Calculated properties

crystal & symmetry & theory & result \\
\hline
TiNiCu2 & F-43m, No. 216 & DFT-r2SCAN & PDOS(EF) of titanium 3d orbitals per eV per atom of Ti 1.46; PDOS(EF) of nickel 3d orbitals per eV per atom of Ni 0.62; PDOS(EF) of copper 3d orbitals per eV per atom of Cu 0.14 \\
Hf3NiRhPdAl3 & P-6, No. 174 & DFT-r2SCAN & PDOS(EF) of hafnium 5d orbitals per eV per atom of Hf 0.42; PDOS(EF) of nickel 3d orbitals per eV per atom of Ni 0.21; PDOS(EF) of rhodium 4d orbitals per eV per atom of Rh 0.24; PDOS(EF) of palladium 4d orbitals per eV per atom of Pd 0.12; PDOS(EF) of aluminum 3p orbitals per eV per atom of Al 0.18 \\
ZrAgZnIn & Pmmm, No. 47 & DFT-r2SCAN & PDOS(EF) of zirconium 4d orbitals per eV per atom of Zr 1.69; PDOS(EF) of silver 4d orbitals per eV per atom of Ag 0.14; PDOS(EF) of zinc 3d orbitals per eV per atom of Zn 0.013; PDOS(EF) of indium 5s orbitals per eV per atom of In 0.015; PDOS(EF) of indium 5p orbitals per eV per atom of In 0.34 \\
Ti4SnC2Te & P-6m2, No. 187 & DFT-r2SCAN & PDOS(EF) of titanium 3d orbitals per eV per atom of Ti 0.77; PDOS(EF) of tin 5s orbitals per eV per atom of Sn 0.040; PDOS(EF) of tin 5p orbitals per eV per atom of Sn 0.28; PDOS(EF) of carbon 2p orbitals per eV per atom of C 0.051; PDOS(EF) of tellurium 5s orbitals per eV per atom of Te 0.016; PDOS(EF) of tellurium 5p orbitals per eV per atom of Te 0.089 \\
RbV2Br8 & P-1, No. 2 & r2SCAN+U+rVV10 & PDOS(EF) of vanadium 3d orbitals per eV per atom of V 1.43; PDOS(EF) of bromine 4p orbitals per eV per atom of Br 0.27 \\
CaPd6Al12 & R-3m & DFT-r2SCAN & PDOS(EF) of calcium 3d orbitals per eV per atom of Ca 0.11; PDOS(EF) of palladium 4d orbitals per eV per atom of Pd 0.089; PDOS(EF) of aluminum 3p orbitals per eV per atom of Al 0.20 \\
Ni2RuRh & I-4m2, No. 119 & DFT-r2SCAN & PDOS(EF) of nickel 3d orbitals per eV per atom of Ni 0.89; PDOS(EF) of ruthenium 4d orbitals per eV per atom of Ru 1.15; PDOS(EF) of rhodium 4d orbitals per eV per atom of Rh 0.74 \\
Sr2Pd3Ag & R-3m & DFT-r2SCAN & PDOS(EF) of strontium 4d orbitals per eV per atom of Sr 0.38; PDOS(EF) of palladium 4d orbitals per eV per atom of Pd 0.18; PDOS(EF) of silver 4d orbitals per eV per atom of Ag 0.047 \\